CuHf4Zn3 (space group P4/mmm, no. 123)
functional: r2SCAN meta-GGA
(ρλ)_max (worst transport axis): 63.4 ×10⁻¹⁶ Ω m²

ordered Pd3Te0.5Se0.5 (space group Amm2, no. 38)
functional: r2SCAN meta-GGA
(ρλ)_max (worst transport axis): 25.2 ×10⁻¹⁶ Ω m²

GaNbTi2 (space group P4/mmm, no. 123)
functional: r2SCAN meta-GGA
(ρλ)_max (worst transport axis): 13.1 ×10⁻¹⁶ Ω m²

Sr2Pd4GaAs3 (space group P-4m2)
functional: r2SCAN meta-GGA
(ρλ)_max (worst transport axis): 24.1 ×10⁻¹⁶ Ω m²

Al7Au3Tm (space group R-3c, no. 167)
functional: r2SCAN meta-GGA
(ρλ)_max (worst transport axis): 64.2 ×10⁻¹⁶ Ω m²

CrGa3Mg2 (space group Cmcm, no. 63)
functional: r2SCAN meta-GGA
(ρλ)_max (worst transport axis): 96.6 ×10⁻¹⁶ Ω m²

MoNi9Ti2 (space group P4/mmm, no. 123)
functional: r2SCAN meta-GGA
(ρλ)_max (worst transport axis): 52.8 ×10⁻¹⁶ Ω m²
spin polarization P of the electric current: 10 %

PtZnZr2 (space group Amm2, no. 38)
functional: r2SCAN meta-GGA
(ρλ)_max (worst transport axis): 15.3 ×10⁻¹⁶ Ω m²

HfPt6In (space group P4/mmm)
functional: r2SCAN meta-GGA
(ρλ)_max (worst transport axis): 18.0 ×10⁻¹⁶ Ω m²

CoFe14V (space group Cmmm, no. 65)
functional: r2SCAN meta-GGA
(ρλ)_max (worst transport axis): 11.9 ×10⁻¹⁶ Ω m²
spin polarization P of the electric current: 33 %

LaAu4Ga4 (space group P42/nmc)
functional: r2SCAN meta-GGA
(ρλ)_max (worst transport axis): 23.6 ×10⁻¹⁶ Ω m²

GaRh2Y2 (space group C2/c, no. 15)
functional: r2SCAN meta-GGA
(ρλ)_max (worst transport axis): 49.8 ×10⁻¹⁶ Ω m²

CaP15 (space group P-1)
functional: r²SCAN+rVV10
(ρλ)_max (worst transport axis): 114 ×10⁻¹⁶ Ω m²

InMn2Zr2 (space group Cmmm, no. 65)
functional: r2SCAN meta-GGA
(ρλ)_max (worst transport axis): 29.9 ×10⁻¹⁶ Ω m²
spin polarization P of the electric current: 37 %

Zr2AuZn (space group Amm2)
functional: r2SCAN meta-GGA
(ρλ)_max (worst transport axis): 29.6 ×10⁻¹⁶ Ω m²

CoRuSi2Y (space group I-4m2, no. 119)
functional: r2SCAN meta-GGA
(ρλ)_max (worst transport axis): 18.2 ×10⁻¹⁶ Ω m²

Fe2LuSi2 (space group I4/mmm, no. 139)
functional: r2SCAN meta-GGA
(ρλ)_max (worst transport axis): 22.3 ×10⁻¹⁶ Ω m²
spin polarization P of the electric current: 78 %

NbNi2Se2Te (space group P21/m, no. 11)
functional: r²SCAN+rVV10
(ρλ)_max (worst transport axis): 88.1 ×10⁻¹⁶ Ω m²

Ag3Ga11 (space group Cm, no. 8)
functional: r2SCAN meta-GGA
(ρλ)_max (worst transport axis): 36.7 ×10⁻¹⁶ Ω m²

CeInRu (space group C2/m, no. 12)
functional: r2SCAN meta-GGA
(ρλ)_max (worst transport axis): 45.2 ×10⁻¹⁶ Ω m²

Ni2Zn3 (space group R-3m, no. 166)
functional: r2SCAN meta-GGA
(ρλ)_max (worst transport axis): 16.2 ×10⁻¹⁶ Ω m²

Al2Ga9Y3 (space group Immm, no. 71)
functional: r2SCAN meta-GGA
(ρλ)_max (worst transport axis): 27.9 ×10⁻¹⁶ Ω m²

Hf2Co2Sn (space group Cmmm)
functional: r2SCAN meta-GGA
(ρλ)_max (worst transport axis): 42.4 ×10⁻¹⁶ Ω m²

BaIrZnIn2 (space group P4/mmm)
functional: r2SCAN meta-GGA
(ρλ)_max (worst transport axis): 25.4 ×10⁻¹⁶ Ω m²
spin polarization P of the electric current: 10 %